DFT results

1. BaAu2SiTe4 (space group I-42m): r2SCAN+rVV10 imaginary part of the dielectric constant due to interband transitions at 0.5 eV 0.43, imaginary part of the dielectric constant due to interband transitions at 0.75 eV 3.3, imaginary part of the dielectric constant due to interband transitions at 1 eV 3.9, imaginary part of the dielectric constant due to interband transitions at 1.25 eV 4.7, imaginary part of the dielectric constant due to interband transitions at 1.5 eV 5.5, imaginary part of the dielectric constant due to interband transitions at 2 eV 13
2. rhombohedral Y₈AsP₄S₃ (space group R3̄m): r²SCAN imaginary part of the dielectric constant due to interband transitions at 3 eV 7.1, imaginary part of the dielectric constant due to interband transitions at 5 eV 7.8